Compound  Space group  Method  Remark  Total magnetic moment [μB per formula unit]
NaSnN  P4/nmm  r2SCAN  -  0.00
NdThGeTaO8  #82  r2SCAN  4f moments left out  0.00
strontium palladium oxide Sr3PdO4  #25  r2SCAN  -  0.00
MgNiF4  Cmmm  LDA+U  other calculations of this phase find no net moment  2.00
chromium nickel arsenide Cr3NiAs4  #51  PBE  -  0.00
vanadium tungsten oxide VWO5  #31  LDA  -  0.89
CoRuP  P-62m  r2SCAN  -  1.54
CrMn2Pt  P4/mmm  TM  doubtful  3.82